First-principles data

[r2SCAN+U] Rb3Tl2PuO6 (space group C2/m): magnetic moment = 0.00 μB/formula unit
[r2SCAN+D4] V2Pt3 (space group Pmm2, no. 25) (remark: the magnetic order is undecided): total magnetization per formula unit = 0.9 μB